Simulation summary

compound & space group & system & theory & remark & result & expt. \\
\hline
CdZn3Se4 & P-4m2 & Li on Zn's site, site 2f at 0.5 0.5 0.26, in the growth that favours it most & r2SCAN+rVV10 with HSE06 band edges & - & formation energy at the VBM for charge state +1 1.40 eV; formation energy at the VBM for charge state 0 1.01 eV; formation energy at the VBM for charge state -1 1.11 eV & - \\
monoclinic KSrRu2O8 & No. 12 & - & hybrid DFT (HSE06) & - & calculated spin-resolved band gap (one channel) 3.89 eV & - \\
monoclinic AgInTeS & No. 9 & vacancy on the In sublattice (V_In) & r2SCAN+rVV10 with HSE06 band edges & further charges may be stable & (+/0) donor level above the valence band 0.37 eV; donor ionization energy (+/0) 0.78 eV; acceptor ionization energy (0/-) 0.37 eV; (0/-) acceptor level below the conduction band 0.78 eV; (-/2-) double acceptor level above the valence band 0.78 eV; (-/2-) double acceptor level below the conduction band 0.37 eV & - \\
cubic distrontium germanide & No. 225 & - & PBEsol on HSE06 bands+SOC & - & one-third of the trace of the electron mobility tensor at room temperature 56.32 cm2/V·s; electron mobility along the stress direction at room temperature 56.32 cm2/V·s; mean transverse electron mobility (⊥ to the loading axis, 300 K) 56.32 cm2/V·s; μ_h (300 K, directional average) 11.06 cm2/V·s; 300 K mobility of holes in the loading direction 11.06 cm2/V·s; μ_p (⊥ stress, avg., 300 K) 11.06 cm2/V·s & - \\
B2 FeCo & Pm-3m & - & r2SCAN+SOC & - & spin magnetization 2.46 T & saturation magnetisation = 2.433 T (wairauite) \\
monoclinic HgZn2Se3 & No. 9 & - & r2SCAN+rVV10 & - & modulus of rigidity 22.9 GPa; E-modulus 61.2 GPa; Poisson coefficient 0.34; density ρ 6.45 g/cc; bulk modulus of elasticity 62.6 GPa; A^U 0.99 & - \\
trigonal NiPt2O6 & No. 162 & - & r2SCAN+U & metallic, and in good metals electrons carry most of the heat & Pugh's ratio B/G 2.30; speed of longitudinal sound waves 5.29 km s⁻¹; transverse sound velocity 2.78 km s⁻¹; average acoustic velocity 3.10 km s⁻¹; characteristic Debye temperature Θ 420 K; κ_min 1.2 W m⁻¹ K⁻¹ & - \\
diamond (carbon) & - & Br on a lattice site (Br_C) & r2SCAN with HSE06 band edges & - & full width at half maximum of the emission band at room temperature for hole capture at charge 0 0.53 eV & - \\
tetragonal praseodymium oxide bromide & No. 129 & hole carriers & r2SCAN+SOC & - & S (600 K, doping 1e+18 cm⁻³) 743 μV/K; S (600 K, doping 1e+19 cm⁻³) 545 μV/K; S (600 K, doping 1e+20 cm⁻³) 348 μV/K; S (600 K, doping 1e+21 cm⁻³) 163 μV/K & - \\
triclinic CoFeV4O12 & No. 1 & - & r2SCAN+U & - & m_e* (22° from [100]) 3.6 m₀; effective electron mass at 22° to the [10−1] direction 9.6 m₀; effective electron mass at 22° to the [01−1] direction 13 m₀ & - \\
monoclinic Cr2Ni6Pd & No. 12 & - & DFT (r2SCAN) & - & second-order elastic constant C46 1.9 GPa & - \\
orthorhombic Sc6Au5Cd & No. 65 & (112) surface & DFT (r2SCAN) & - & WF 3.56 eV & - \\
EuZn(OH)4·H2O & P-1 & - & hybrid DFT (HSE06) & - & calculated energy band gap 1.17 eV & - \\
monoclinic LiYb(CO3)2 & No. 15 & - & DFT (r2SCAN) & - & average Bader volume of Li 3.0 Å3; average Bader volume of Yb 12.1 Å3; average Bader volume of C 3.0 Å3; average Bader volume of O 13.3 Å3 & - \\
hexagonal Pu3I3Cl5 & No. 189 & - & r2SCAN+U & - & J_s 0.45 T; electron spin polarisation at ε_F 100 % & - \\
hexagonal ScIrAs & No. 189 & 193Ir Mössbauer effect & DFT (r2SCAN) & - & δ_IS (Ir, rel. to Ir metal) -0.63 mm/s & - \\